titanium disulfide, two-dimensional structure by DFT-PBE → average in-plane Young's modulus of the sheet 73.92 N/m
Ge2 S1 Se1, two-dimensional structure by DFT (LDA) → average in-plane Young's modulus of the sheet 42.73 N/m